Simulation summary

| crystal | symmetry | system | method | Ir isomer shift δ (vs. Ir metal) [mm/s] |
|---|---|---|---|---|
| Ni8Ir | I4/mmm | 193Ir Mössbauer spectrum | DFT-r2SCAN | 1.05 |